Calculated properties

[r²SCAN] LaCrTeO6 [P-31c]: cell volume V = 240.8 Å³, number of formula units Z = 2
[r²SCAN] gamma-Sn₃N₄: unit cell volume (Z = 8) = 738.1 Å³
[r2SCAN+rVV10] AgBiTe [C2/m, No. 12]: unit-cell volume (Z = 4) = 380.9 Å³
[PBEsol] Cs₂Te [Pnma, No. 62]: unit cell volume (Z = 4) = 605.2 Å³